Simulation summary

Within PBEsol, from the optical spectrum, YCuSi (P63/mmc) (wavelength: 633, thickness: 10) is found to have a conduction-electron plasma energy of 3.18 eV. Within PBEsol, from the optical spectrum, B1 C57 Cd1 Na7 (P1) (wavelength: 633, thickness: 10) is found to have a conduction-electron plasma energy of 2.85 eV. C16 Hg1 Rb4 (P-3m1) was studied in r²SCAN, from the optical spectrum, where its conduction-electron plasma energy equals 2.48 eV. Within r²SCAN+rVV10, from the optical spectrum, Br1 Cl2 Rb1 Sc1 (Cmcm) is found to have a conduction-electron plasma energy of 2.14 eV. Bi4 Sr1 Y3 (Pm-3m) was studied in r²SCAN, from the optical spectrum, where its conduction-electron plasma energy equals 2.78 eV. B4 Nb1 Sc1 (P6/mmm) (wavelength: 633, thickness: 10) was studied in r²SCAN, from the optical spectrum, where its conduction-electron plasma energy equals 4.40 eV. Ba1 Cd1 (Pm-3m) was studied in r²SCAN, from the optical spectrum, where its conduction-electron plasma energy equals 4.60 eV. Within r²SCAN, from the optical spectrum, B4 Ca2 Rh5 (Fmmm) is found to have a conduction-electron plasma energy of 3.49 eV. Within r²SCAN, from the optical spectrum, Te7 Y1 (Pm-3m) is found to have a conduction-electron plasma energy of 8.63 eV. Within r²SCAN, from the optical spectrum, Cl1 Nb2 S4 Sb3 (P-6m2) is found to have a conduction-electron plasma energy of 5.38 eV. Within r²SCAN, from the optical spectrum, Ge3 Pt4 Si2 Zn3 (P-43m) is found to have a conduction-electron plasma energy of 5.94 eV. Na1 S4 Sn1 Ta2 (R-3m) (wavelength: 633, thickness: 10) was studied in r²SCAN, from the optical spectrum, where its conduction-electron plasma energy equals 3.79 eV. Within r²SCAN, from the optical spectrum, Ge5 Li5 Mg3 Pd5 (R3m) is found to have a conduction-electron plasma energy of 6.16 eV. AlB2-type titanium diboride (P6/mmm) (wavelength: 633, thickness: 10) was studied in r²SCAN, from the optical spectrum, where its conduction-electron plasma energy equals 3.73 eV. Within r²SCAN, from the optical spectrum, AgHg2Pt3Se6 (P-3m1) is found to have a conduction-electron plasma energy of 3.30 eV. Within r²SCAN, from the optical spectrum, Au5 Sr1 (F-43m) is found to have a conduction-electron plasma energy of 4.33 eV.